| Formula | Symmetry | Case | Method | Remark | Result | experimental value |
|---|---|---|---|---|---|---|
| Ba1 F1 O1 Rb1 | P4/mmm, #123 | - | HSE | - | theoretical minimum direct band gap 3.96 eV | - |
| Heusler YPd2Sn | - | - | GGA-PBE | - | mass per unit volume 8.88 g cm⁻³; cohesion energy 4.56 eV/atom; density of states at the Fermi level 0.50 per eV per atom | - |
| Ca1 Lu2 O4 | Fd-3m, #227 | - | r²SCAN | - | electronic contribution to the dielectric constant from r2SCAN 3.58 | - |
| Bi1 Dy1 O2 Th1 | P4/nmm, #129 | - | r²SCAN | - | atomic volume 20.5 Å3/atom | - |
| chalcopyrite ZnSnP2 | - | - | GGA-PBE | - | C33 102.3 GPa; C44 51.07 GPa; VRH Poisson's ratio 0.251; polycrystalline longitudinal elastic wave velocity v_l 5.172 km/s; polycrystalline shear wave velocity 2.981 km/s; Debye temperature from elastic constants 345.5 K | Debye temperature = 352 K (chalcopyrite) |
| HfIr3 | Pm-3m | -1.2% biaxial strain in the (001) plane | GGA-PBEsol | - | mass per unit volume 21.00 g cm⁻³; ⟨d_NN⟩ 2.741 angstrom; minimum distance from Ir to its nearest neighbors 2.741 angstrom; longest Ir bond length in the first coordination shell 2.776 angstrom; lattice strain perpendicular to the (001) planes 1.280 % | - |
| Fe3O3Br2 | Immm | - | r2SCAN+rVV10 | - | largest site-resolved magnetic moment 3.70 μ_B; saturation magnetic polarisation J_s 0.00 T; magnitude of the spin polarisation of the Fermi-level density of states 0.0 %; ferromagnetic stabilization energy relative to the lowest competing magnetic order -110 meV per magnetic atom | - |
| Ba2 Er2 S2 Se3 | Cmc21, #36 | - | GGA-PBE | - | mass per unit volume 5.72 g cm⁻³ | - |
| Co1 H4 Li2 | I4/mmm, #139 | - | PBEsol with the coupling to phonons | - | Sommerfeld coefficient 1.61 mJ/(mol K²) | - |
| zinc-blende ZnS | F-43m, #216 | at 10 GPa | LDA | doubtful | average linear thermal expansion coefficient at 300 K 1.516 ppm/K | ZnS (cubic, F-43m) at ambient pressure: linear thermal expansion coefficient = 6.8 10⁻⁶/K (300 K) |
| Na1 O3 Rb1 Si1 | Pc, #7 | - | GGA-PBEsol | - | theoretical minimum direct band gap 3.95 eV | - |
| Cu1 F2 Li1 | R-3m, #166 | - | r²SCAN | - | mass per unit volume 4.35 g cm⁻³; energy relative to competing phases 51 meV atom⁻¹; cohesion energy 4.03 eV/atom | - |
| Al1 Pd1 S2 | P21/m, #11 | - | r²SCAN | - | K_0 86 GPa | - |
| Ac1 Pt2 Ra1 | R-3m, #166 | - | r²SCAN | - | atomic volume 32.1 Å3/atom | - |
| Ag2 Al1 Lu2 | P4/mbm, #127 | - | r²SCAN | - | mass per unit volume 9.12 g cm⁻³; energy relative to competing phases 88 meV atom⁻¹; cohesion energy 3.89 eV/atom; density of states at the Fermi level 0.66 per eV per atom | - |
| Al1 Ru2 Ti1 | P4/mmm, #123 | - | GGA-PBE | - | atomic volume 14.1 Å3/atom | - |
| In2 Mg5 | Ibam, #72 | - | r²SCAN | - | net magnetic moment μ 0.00 Bohr magnetons per atom | - |
| CuNi(CN2)2 | P21/c | - | r2SCAN+rVV10 | - | largest site-resolved magnetic moment 1.46 μ_B; saturation magnetic polarisation J_s 0.00 T; magnitude of the spin polarisation of the Fermi-level density of states 0.0 %; ferromagnetic stabilization energy relative to the lowest competing magnetic order -33 meV per magnetic atom | - |
| ZnO | F-43m | -2% biaxial strain in the (001) plane | GW (G₀W₀@PBE) | - | theoretical band gap E_g 1.79 eV | unstrained ZnO (zinc blende, F-43m): band gap = 3.27 eV |
| Ge1 Ni4 Si3 | R3, #146 | -1% biaxial strain in the (0001) plane | GGA-PBE | - | lattice constant a 6.369 angstrom; c 8.102 angstrom; mass per unit volume 6.854 g cm⁻³; ⟨d_NN⟩ 2.376 angstrom; minimum distance from Ge to its nearest neighbors 2.475 angstrom; longest Ge bond length in the first coordination shell 2.481 angstrom | - |
| Cl2 Nb1 O4 Pa1 | P-1, #2 | no spin | r2SCAN+rVV10 | - | mass per unit volume 4.84 g cm⁻³; cohesion energy 6.39 eV/atom | - |
| Rb2AgBiCl6 | Fm-3m | - | HSE06+D3 | - | E_f -1.50 eV/atom | - |
| Ca1 Mg1 Na2 Sb2 | Pmc21, #26 | - | r2SCAN+rVV10 | - | mass per unit volume 3.56 g cm⁻³; energy relative to competing phases -27 meV atom⁻¹; cohesion energy 2.81 eV/atom | - |
| CoMnMoO6 | P-421m | - | r2SCAN+rVV10 | - | mass per unit volume 5.63 g cm⁻³; energy relative to competing phases 49 meV atom⁻¹; cohesion energy 5.40 eV/atom; density of states at the Fermi level 0.13 per eV per atom | - |